* antimony trioxide (Sb2O3) [P-3m1]: GGA-PBE cell volume V 72.14 Å³, number of formula units Z 1, volume per atom 14.43 Å³
* KAgS [Cmcm]: r2SCANh cell volume V 320.5 Å³, number of atoms in the cell 12
* RhAlCu6 [P4/mmm]: GAM cell volume V 103.8 Å³, number of atoms in the cell 8
* Rh2CuAl9 [P-3m1]: GGA-PBEsol cell volume V (12 atoms) 173.0 Å³, volume per atom 14.41 Å³
* Ba3Sr2Pd [Immm]: GGA-PBEsol cell volume V (Z = 2) 589.3 Å³
* chalcopyrite silver aluminum selenide: HSEsol cell volume V (Z = 4) 383.5 Å³
* strontium lanthanum gallate (SrLaGaO4) [I4mm]: GGA-PBE cell volume V (Z = 2) 193.3 Å³, volume per atom 13.80 Å³
* β-yttrium fluorosulfide: r²SCAN cell volume V 237.1 Å³, number of formula units Z 4